Simulation summary

formula  symmetry  method  remark  result
rhombohedral InGa3BiSb3  R3m, no. 160  r²SCAN  -  density 5.98 g/cm³; energy above competing phases 28 meV/atom; cohesive energy 2.77 eV/atom; states at Fermi level 0.00 per eV per atom
Y2ScTe4  C2/m  r²SCAN  -  density 5.39 g/cm³; energy above competing phases 22 meV/atom; states at Fermi level 0.24 per eV per atom
orthorhombic Sr2CoPdAs4  Amm2, no. 38  r²SCAN  -  density 6.29 g/cm³
non-crystalline (B2O3)0.379(CaO)0.621  -  r2SCAN+rVV10  a learned potential made the glass  density 2.70 g/cm³
cubic ZrFe4Al  F-43m, no. 216  r²SCAN  -  density 6.96 g/cm³
amorphous Hf60Y34Nb6 oxide  -  r2SCAN+rVV10  a learned potential made the glass  density 7.84 g/cm³
non-crystalline As5Te58S37  -  r2SCAN+rVV10  a learned potential made the glass  density 4.63 g/cm³
tetragonal CaAl2Te4  P4/nbm, no. 125  r2SCAN+rVV10  -  density 4.58 g/cm³; energy above competing phases 8 meV/atom; cohesive energy 3.74 eV/atom
tetragonal Ca2Pd3Sb4  I4/mmm, no. 139  r²SCAN  -  density 6.96 g/cm³
tetragonal Ba2Pt4Bi3Sb  P-4m2, no. 115  r2SCAN+rVV10  -  density 11.7 g/cm³
a-Fe71B19P10  -  r²SCAN  a learned potential made the glass  density 7.03 g/cm³
monoclinic Sn7WO16  C2, no. 5  r2SCANh  -  density 7.48 g/cm³; energy above competing phases 63 meV/atom